{"formula": "Cs4Pm3YS8", "sg": "R-3m, No. 166", "xc": "r2SCAN+rVV10", "average volume per atom [Å^3/atom]": 29.9}